Simulation summary

## Ti2CS (P6_3/mmc, no. 194)
DFT-PBEsol results
E_f: -1.40 eV/atom

## O3-RhNaO2 (R-3m, no. 166), -3% biaxial strain in the (0001) plane
MS2 results
electron effective mass m*: 0.77 m_e

## wurtzite InN (P63mc), +3.6% biaxial strain in the (0001) plane
DFT-PBE results
strain energy E_s: 27.88 meV/atom
average in-plane stress (tensile positive): 7.483 GPa

## ordered Al0.5Ga0.5P0.75As0.25 (Pm, no. 6), at 1 GPa
DFT-PBEsol results
hole effective mass m_h* harmonically averaged over directions: 0.303 m_e

## potassium silver phosphide KAg2P (I4/mmm, no. 139)
r2SCAN+rVV10 results
static relative permittivity: 12.6

## manganese nickel arsenide MnNi4As2 (P-42_1m, no. 113)
DFT-r2SCAN results
magnetization M: 0.00 μB per atom

## ordered BiGa0.5Al0.5O3 (R3, no. 146)
r2SCAN+rVV10 results
mass density: 8.83 g cm⁻³
energy above the lowest-energy combination of other phases: 35 meV/atom
cohesive energy per atom: 4.90 eV/atom

## intermetallic AlCu (P6_3/mmc, no. 194)
vdW-DF-cx results
mean density of states in a window of roughly ±0.2 eV centred on E_F: 0.245 states/eV per atom
average v_F: 7.881 10⁵ m/s

## zirconium vanadium carbide ZrV2C3 (I4/mmm, no. 139)
PET-OMat-S (machine-learned potential) results
remark: without LO-TO splitting
ω_max(Γ): 703 cm-1

## Ti2La2O3Se2 (I4/mmm, no. 139)
DFT-r2SCAN results
E_f: -2.75 eV/atom

## GaAl2P2Sb (P3m1), +3% uniaxial strain along [0001]
PET-OMat-S (machine-learned potential) results
strain energy E_s: 7.888 meV/atom
stress along the uniaxial loading direction (positive for tension): 3.463 GPa

## HgF2 (P63/mmc)
DFT-PBE results
mass density: 9.59 g cm⁻³
energy above the lowest-energy combination of other phases: 160 meV/atom
cohesive energy per atom: 2.08 eV/atom
measured: HgF2 (Fm-3m): cohesive energy 2.25 eV per atom (heats of formation)

## potassium indium chloride KInCl3 (R-3, no. 148)
r2SCAN+rVV10 results
magnetization M: 0.00 μB per atom

## potassium lithium selenide KLiSe (P4/nmm, no. 129), on the lattice of KLiTe
PBE0@PBE results
calculated minimum direct band gap: 3.541 eV

## zirconium iridium germanide ZrIrGe (Pnma, no. 62)
DFT-r2SCAN results
atomic volume: 16.8 Å³/atom

## intermetallic LuPdAl (P-62m, no. 189)
DFT-PBE results
mass density: 8.84 g cm⁻³
energy above the lowest-energy combination of other phases: 13 meV/atom
cohesive energy per atom: 4.63 eV/atom
total density of states (TDOS) at E_F: 0.66 per eV per atom